Computed values

HSE06 predicts that Li₂FeO₃ (Cc) has an atomic volume of 8.4 A^3/atom.
r²SCAN predicts that Hf₃Ta₂Ir₃ (Cmcm) has a density ρ of 16.10 g cm⁻³, a decomposition energy ΔE_d (compound minus competing phases) of 155 meV per atom, a cohesive energy of 7.71 eV atom⁻¹ and a D(E_F) of 0.73 per eV per atom.
r²SCAN+U predicts that KNi₂F₆ (P4/mmm) has a net spin moment of 0.33 μ_B/atom.
DD-r²SCANH with spin-orbit coupling gives La(OH)₂Br (P2₁/m) a theoretical band-gap energy of 6.74 eV.
r²SCAN gives BaPbO2 (C2/c) an electron DOS mass of 0.74 m_0, an electron effective mass in the lightest direction of 0.45 m_0, a m*_e along the heaviest axis of 1.38 m_0, a vertical energy gap from the conduction band edge to the next band up of 1.29 eV, a DOS effective mass m_d* for holes of 1.36 m_0 and a hole effective mass in the lightest direction of 0.66 m_0.
r²SCAN gives ScMgSn₂ (P4/mmm) a ΔH_f of -0.39 eV atom⁻¹.
r²SCAN+rVV10 predicts that NaNiGe (P4/nmm) has a density ρ of 4.73 g cm⁻³, a decomposition energy ΔE_d (compound minus competing phases) of 17 meV per atom, a cohesive energy of 3.58 eV atom⁻¹ and a D(E_F) of 0.35 per eV per atom.
r²SCAN predicts that SrMg2Pt3 (P6/mmm) has an atomic volume of 19.4 A^3/atom.
PBE predicts that LaRu (Pm-3m) has a net spin moment of 0.00 μ_B/atom.
PBEsol predicts that Sr₄SO₃ (Pm3̄m) has an atomic volume of 19.7 A^3/atom.
PBE gives ordered SrMo₀.₅W₀.₅O₄ (I4̄) (remark: doubtful) an average electron effective mass of 3.32 m_0.
r²SCAN gives LaPdGeSi₂ (I4mm) a net spin moment of 0.00 μ_B/atom.
r²SCAN, from the optical spectrum gives YPd₂Bi (Fm3̄m) a free-carrier plasma energy of 3.39 eV.
r²SCAN predicts that Ni₄Ga₃Si (R3) has a net spin moment of 0.00 μ_B/atom.
r²SCAN predicts that A15 V₃Co has a ΔH_f of -0.16 eV atom⁻¹.
r²SCAN gives YAgSn (P6₃mc) a density ρ of 7.34 g cm⁻³, a decomposition energy ΔE_d (compound minus competing phases) of -80 meV per atom, a cohesive energy of 4.08 eV atom⁻¹ and a D(E_F) of 0.13 per eV per atom.
a learned potential, quasi-harmonic to first order, on a structure that the potential relaxed and DFT didn't predicts that MoZn₉ (R3̄m) has an average linear thermal expansion coefficient at 300 K (machine-learning potential) of 18.3 10⁻⁶/K, an average Grüneisen parameter at 300 K from a machine-learning potential of 2.02, a thermal pressure coefficient at 300 K from a machine-learning potential of 5.53 MPa/K, an α_a(300 K) from a machine-learned interatomic potential of 17.9 10⁻⁶/K, a linear thermal expansion coefficient along the b axis at 300 K from a machine-learned potential of 17.9 10⁻⁶/K and an α_c (300 K, MLIP) of 19.0 10⁻⁶/K.
PBEsol on HSE06 bands with spin–orbit coupling gives 2H-ZnS a hole mobility perpendicular to the c axis at 300 K of 45.74 cm²/(V s), a μ_h,c (300 K) of 30.72 cm²/(V s), a mean in-plane hole mobility at 300 K (plane of strain) of 38.23 cm²/(V s) and a μ_h (300 K, perpendicular to the strained plane) of 45.74 cm²/(V s). Measurements on ZnS (cubic, F-43m) find a hole mobility of 0.001 m²/(V s), or 10 cm²/(V s) (298 K). Measurements on ZnS (phase not stated) find a hole mobility of 10 cm²/(V s) (300 K, high purity).
r²SCAN predicts that the (102) surface of Ba₂AuAl (P2₁/m) has a work function φ of 2.71 eV.
PBEsol+DMFT at 600 K with a fixed double counting predicts that C15 HfCo₂ (double counting: fixed, kelvin: 600) has a DMFT magnetic-ion character of the band-edge states (lesser of the two edge values, 0 if there is no gap or a broad band defines it) of 0.0 % and an average long-lived magnetic moment of the Co atoms from DMFT of 0.3 μB.
PBEsol with the coupling to phonons gives LiNbSiAs (P4/nmm) a Sommerfeld coefficient of 6.89 mJ/(mol K²).
r²SCAN+rVV10 predicts that cubic LiI has a density ρ of 4.19 g cm⁻³ and a cohesive energy of 2.90 eV atom⁻¹. In the lab, it shows a density of 4.067 g/cm³ (rock salt, single crystal, 295 K, X-ray) and a cohesive energy of 128 kcal/mol.
PBE+D3 gives zinc-blende GaSb (F4̄3m) ((001)-plane biaxial strain: -1.2%) an E_strained − E_unstrained of 2.275 meV per atom and an average in-plane stress (σ_xx + σ_yy)/2 (tensile > 0) of -0.995 GPa.
r²SCAN+rVV10 gives Eu₃SnI₂ (P3̄m1) a density ρ of 6.53 g cm⁻³, a decomposition energy ΔE_d (compound minus competing phases) of 149 meV per atom, a cohesive energy of 3.43 eV atom⁻¹ and a D(E_F) of 0.76 per eV per atom.